Compound	Symmetry	Case	Theory	Result
KHg2PdF8	P-1	-	r²SCAN	electron band mass 26.00 mₑ
C4H10Cl2N2NiO2	P21/c	-	r2SCAN+rVV10	electron band mass 48.00 mₑ
Sr3Fe2O5	Immm	at 2 GPa	r²SCAN	average volume per atom 14.0 Å3/atom
La2Ga2Se	R-3m	-	r2SCAN+rVV10	ω_p 2.67 eV; RMS Fermi velocity 4.51 ×10⁵ m/s; λ × ρ_0 32.9 ×10⁻¹⁶ Ω m²; minimum plasma frequency 2.44 eV; largest principal value of ω_p 3.07 eV; ρλ product along the best axis 25.0 ×10⁻¹⁶ Ω m²